r2SCAN gives LiMgAl2 in I4/mmm a volume per atom of 18 Å3/atom.